Computed values

At the r²SCAN level, monoclinic Zn10AuAg4 (C2/m) shows an E_above_hull of 84 meV atom⁻¹, an energy of cohesion of 1.97 eV/atom, a DOS at the Fermi level of 0.29 per eV per atom, a band-structure Sommerfeld coefficient γ_band of 10.1 mJ/(mol K²), a volumetric mass density of 8.78 g/cc and an E_form (SOC) of -0.003 eV/atom.

According to r²SCAN, tetragonal CuPd3Sc4 (P4/mmm) has an E_above_hull of 0.0 meV atom⁻¹, an energy of cohesion of 4.79 eV/atom, a DOS at the Fermi level of 0.58 per eV per atom, a band-structure Sommerfeld coefficient γ_band of 10.88 mJ/(mol K²) and a volumetric mass density of 6.62 g/cc.

According to r²SCAN+rVV10, amorphous HfSiAlOx (Hf:Si:Al = 48:35:17) (remark: a learned potential made the glass) has a lattice vibrational entropy at 300 K of 2.06 k_B per atom and an energy of zero-point motion of 84.2 meV atom⁻¹.

According to r²SCAN, calcium ferrite-type Al2MgO4 has a heat capacity C_v at 50 K of 4.2 J/(mol K), a heat capacity C_v at 100 K of 25.9 J/(mol K), a heat capacity C_v at 200 K of 81.2 J/(mol K), a heat capacity C_v at 298 K of 116.9 J/(mol K), a heat capacity C_v at 600 K of 156.1 J/(mol K) and a heat capacity C_v at 1000 K of 167.3 J/(mol K). When Al2MgO4 (spinel, Fd-3m) is measured, the heat capacity is 113 J/(mol K).

At the PBEsol+DMFT at 600 K with a fixed double counting level, orthorhombic NiTh3Si2 (Pnma) shows a magnetic-ion contribution to the states at the poorer edge of the DMFT gap (0 if there is no gap or a wide band sets it) of 0.00 % and an electronic heat capacity coefficient by DMFT of 11.28 mJ/(mol K²).

According to GGA-PBEsol, cubic SiAs2 has a lowest ω_opt(Γ) (< 0 if imaginary) of 100.7 1/cm, a directionally averaged linear coefficient of thermal expansion (CTE) at 300 K of 10.80 ppm/K, a mode-averaged Grüneisen parameter at T = 300 K of 1.403, an isobaric heat capacity at 300 K of 69.90 J/(mol K) and a S(298.15 K) of 87.69 J/(mol K).

According to r²SCAN, LaNiAl3 (Pnma) has an E_above_hull of 37 meV atom⁻¹, an energy of cohesion of 4.45 eV/atom, a DOS at the Fermi level of 0.50 per eV per atom, a band-structure Sommerfeld coefficient γ_band of 5.85 mJ/(mol K²) and a volumetric mass density of 4.94 g/cc.

According to r²SCAN, tetragonal Ag2SrAs2 (P4/nmm) has an E_above_hull of 70 meV atom⁻¹, an energy of cohesion of 3.15 eV/atom, a DOS at the Fermi level of 0.34 per eV per atom, a band-structure Sommerfeld coefficient γ_band of 4.05 mJ/(mol K²) and a volumetric mass density of 6.76 g/cc.

According to r²SCAN, Sc4Co (I4/m) has an E_above_hull of 6 meV atom⁻¹, an energy of cohesion of 4.28 eV/atom, a DOS at the Fermi level of 0.58 per eV per atom, a band-structure Sommerfeld coefficient γ_band of 6.90 mJ/(mol K²) and a volumetric mass density of 3.73 g/cc.

At the r²SCAN level, tetragonal PtRhMnHf (I-4m2) shows an E_above_hull of 52 meV atom⁻¹, an energy of cohesion of 6.03 eV/atom, a DOS at the Fermi level of 0.44 per eV per atom, a band-structure Sommerfeld coefficient γ_band of 4.16 mJ/(mol K²), a volumetric mass density of 13.64 g/cc and an E_form (SOC) of -0.852 eV/atom.

According to PBEsol+DMFT, tetragonal Al4Co5Ge (P4/mmm) has a Sommerfeld coefficient γ of 25.15 mJ/(mol K²).

According to r²SCAN, orthorhombic Cu2MgCa2 (Immm) has an E_above_hull of 19 meV atom⁻¹, an energy of cohesion of 2.83 eV/atom, a DOS at the Fermi level of 0.61 per eV per atom, a band-structure Sommerfeld coefficient γ_band of 7.20 mJ/(mol K²) and a volumetric mass density of 3.35 g/cc.